Calculated properties

Formula & Symmetry & Method & Remark & Result \\
\hline
TlLa2NbMo2O12 & P4/nbm & r2SCAN & - & magnetic moment 0.00 μB/formula unit \\
PuCo$_{2}$ & Fd$\bar{3}$m, #227 & WC & doubtful & net magnetic moment 3.32 μB per formula unit \\
ZrSn$_{3}$O$_{8}$ & P2/m, #10 & r2SCAN & - & net magnetic moment 0.00 μB per formula unit \\
CaZrAsN & R-3m & r2SCAN & - & net magnetic moment 0.00 μB per formula unit \\
Mn$_{6}$Ga$_{2}$N & Fm$\bar{3}$m, #225 & r2SCAN & - & total spin moment per formula unit 0.00 μB \\
NaOsO$_{3}$ & R$\bar{3}$c, #167 & LDA & - & net moment 0.00 μB/formula unit \\
USiS & P4/nmm, #129 & LDA & other calculations of this phase find no net moment & magnetic moment 1.58 μB/formula unit \\
Ca$_{2}$Ag$_{2}$InV$_{3}$O$_{12}$ & Cc, #9 & r2SCAN & - & net moment per formula unit 0.00 μB \\